DFT results

formula & symmetry & functional & result \\
\hline
orthorhombic GaSCl & Pmn2$_1$, no. 31 & r2SCAN+rVV10 & unit-cell volume (Z = 4) 284.0 Å³ \\
Co4NiCu3 & P2 & MACE-MPA-0 (machine-learned potential) & unit-cell volume (Z = 1) 90.49 Å³ \\
orthorhombic Sc$_2$NiZn & Cmmm, no. 65 & SOGGA11 & unit-cell volume (8 atoms) 148.0 Å³ \\
rhombohedral Sc$_3$S$_2$ & R-3m, no. 166 & r2SCAN+rVV10 & unit-cell volume (hexagonal axes) 290.6 Å³; number of formula units Z 3 \\
AgZn19Ge20N40 & P1 & r²SCAN & unit-cell volume 914.4 Å³; number of formula units Z 1 \\
trigonal BaSrMg$_4$N$_4$ & P-3m1, no. 164 & r²SCAN & unit-cell volume 149.7 Å³; number of formula units Z 1; volume per atom 14.97 Å³ \\
Hf2V2CN3 & C2/m & GGA-PBEsol & unit-cell volume (Z = 2) 163.2 Å³ \\
tetragonal HfTaSi & P4/nmm, no. 129 & GGA-PBEsol & unit-cell volume (6 atoms) 104.5 Å³; volume per atom 17.42 Å³ \\